* cubic CaSn3Se4 in Pm-3m: SCAN+rVV10 (remark: doubtful) ΔH_mix relative to SnSe (Fm-3m) and CaSe (Fm-3m) -1.848 meV atom⁻¹